DFT results

r2SCAN+U run on CrF3 (chromium trifluoride) in R-3c, rhombohedral, at T = 600 K finished: κL = 9.0 W/(m K), κL (isotopically pure) = 9.0 W/(m K), κph with boundary scattering for 100 nm grains = 7.2 W/(m K), phonon thermal diffusivity = 2.7 mm²/s, constant-volume heat capacity = 3.35 MJ/(m³ K), heat-capacity-weighted anharmonic linewidth (% of frequency) = 2.8
LDA (VWN) run on GaMg in R-3m, rhombohedral finished: DOS near EF (about ±0.2 eV) = 0.364 states/eV per atom, average vF = 11.71 10⁵ m/s, intraband plasma frequency ωp (isotropic average) = 9.175 eV, ωp (basal plane) = 9.492 eV, c-axis unscreened plasma energy = 8.504 eV, ρ0λ averaged over transport directions = 7.658 10⁻¹⁶ Ω m²
DFT-r2SCAN run on Pd13Mg3 in Amm2, orthorhombic finished: atomic volume = 15.1 Å³ per atom
DFT-r2SCAN run on Nb6W5Fe in Immm finished: (ρλ)_max (worst transport axis) = 14.0 ×10⁻¹⁶ Ω m²
r2SCAN+rVV10 run on AlZnSbTe in R3m, rhombohedral finished: r2SCAN phonon thermal conductivity in the a direction at room temperature from Boltzmann transport theory = 16.90 W/(m K), κ_lat,b (300 K, BTE, r2SCAN) = 16.90 W/(m K), r2SCAN BTE lattice thermal conductivity along c at room temperature = 15.71 W/(m K), phonon mean free path at which the normalized cumulative κL reaches 0.5 (BTE with r2SCAN, T = 300 K) = 100.5 nm, lattice contribution to the thermal conductivity at room temperature (directional average, single isotope per element, r2SCAN + BTE) = 17.10 W/(m K), four-phonon scattering fraction for heat-carrying modes at room temperature from the Boltzmann transport equation with r2SCAN = 15.8 %
DFT-r2SCAN run on GaScCu2O4 in P-3m1, trigonal finished: mean Bader charge on copper atoms = 0.58 e, mean Bader charge on scandium atoms = 2.06 e, mean Bader charge on gallium atoms = 1.98 e, mean Bader charge on oxygen atoms = -1.30 e
r2SCAN+rVV10 run on (C6H12N10)Cl2 in P-1, triclinic finished: energy above hull (E_hull) = 225 meV per atom, crystal binding energy relative to isolated atoms = 4.30 eV per atom, crystal density = 1.64 g/cc
DFT-r2SCAN run on MoNb4Ta3 in P4/mmm, tetragonal finished: stiffness coefficient c11 = 287 GPa, stiffness coefficient c12 = 151 GPa, stiffness coefficient c13 = 150 GPa, stiffness coefficient c33 = 276 GPa, stiffness coefficient c44 = 38.4 GPa, stiffness coefficient c66 = 38.3 GPa
r2SCAN+rVV10 shifted to the HSE06 gap run on C10H12N6O4S2 in P-1, triclinic finished: refractive index at 589 nm at 42° to the c axis = 1.55, n (λ = 589 nm, E at 37° to b) = 1.90, refractive index at 589 nm at 51° to the c axis = 1.95
DFT-PBEsol run on Y3ScO6 in R-3, Ir substituting for Sc (site 1 of 2), 1 in 4 finished: theoretical largest energy gap near the Fermi level = 2.492 eV, theoretical occupied-unoccupied gap = 2.492 eV
DFT-r2SCAN run on Ni10YSr in Pmmm, orthorhombic finished: Drude plasma energy ħΩ_p = 3.89 eV, Fermi-surface rms average of vF = 3.22 ×10⁵ m/s, ρλ = 12.6 ×10⁻¹⁶ Ω m², plasma frequency along the direction where it is lowest = 3.61 eV, largest principal plasma frequency = 4.25 eV, ρλ product along the best axis = 10.1 ×10⁻¹⁶ Ω m²
DFT-r2SCAN run on Ti3ZnSr4O12 in Im-3m, cubic (remark: metallic, and in good metals electrons carry most of the heat) finished: Pugh's ratio B/G = 1.76, longitudinal wave velocity = 7.30 km/s, transverse speed of sound = 4.15 km/s, mean sound speed = 4.62 km/s, θD = 600 K, minimal lattice thermal conductivity (k_min) = 1.7 W/(m K)
HSE06 with spin–orbit coupling run on In0.625Al0.375As0.25P0.75/InP on InP(110) finished: conduction-band edge of InP above that of In0.625Al0.375As0.25P0.75 = -0.275 eV, valence-band edge of In0.625Al0.375As0.25P0.75 above that of InP = 0.026 eV, theoretical band gap of In0.625Al0.375As0.25P0.75 = 1.634 eV, theoretical band gap of InP = 1.384 eV
DFT-PBEsol run on AlCd2NaS4 in I-42m, tetragonal, lattice parameters set to NaMg2AlS4 values finished: lowest Γ-point phonon frequency excluding acoustic modes (imaginary reported as negative) = 58.92 1/cm, average ε∞ = 5.173, polarization-averaged long-wavelength refractive index = 2.274, birefringence (ne − no) = -0.051
PET-OMat-S (machine-learned potential) run on YbLiTe2 in Fd-3m, cubic finished: atomic volume = 28.1 Å³ per atom
DFT-PBEsol run on InHgKBr6 in P312, trigonal finished: heat of formation = -1.05 eV per atom
DFT-r2SCAN run on Ba3AgSi2O8 in C2/m finished: 2p-projected electron count per O site in the occupied bands = 5.3, O 2p-band center vs. VBM (occupied states) = -2.16 eV
r2SCAN with HSE06 band edges run on BaNO3Cl in Pnma, orthorhombic, v_Cl, host decomposition products as atomic reservoirs finished: midgap formation energy = 0.08 eV
DFT-r2SCAN run on Gd2Ge2O7 in P41212, at 600 K finished: κL = 1.9 W/(m K), κL (isotopically pure) = 1.9 W/(m K), κph with boundary scattering for 100 nm grains = 1.6 W/(m K), phonon thermal diffusivity = 0.68 mm²/s, constant-volume heat capacity = 2.81 MJ/(m³ K), heat-capacity-weighted anharmonic linewidth (% of frequency) = 4.6
HSE06 with spin–orbit coupling run on ordered Ga0.875Al0.125P in F-43m, cubic, conduction-band electrons finished: (PF/τ)_max (600 K, abs(S) ≥ 100 μV/K) = 40 ×10¹⁰ W/(m K² s)
derived from HSE06, and from the study of self-trapping (r2SCAN+rVV10, with the carrier's self-interaction removed), with any spin-orbit correction run on InCsF3 in Fm-3m, cubic finished: theoretical band gap (including any spin-orbit correction) minus the self-trapped hole level depth = 1.37 eV
r2SCAN+rVV10 run on CaF2 (111)/Ag (111) interface finished: metal–substrate distance = 2.71 Å
DFT-r2SCAN run on Ta2CoRh5 in Pbam finished: mean Ta Bader volume = 12.3 Å³, mean Co Bader volume = 11.3 Å³, mean Rh Bader volume = 15.5 Å³
r2SCAN+rVV10 run on CdRb2Cs2Sb2 in R-3m, rhombohedral finished: effective mass of electrons = 0.28 m₀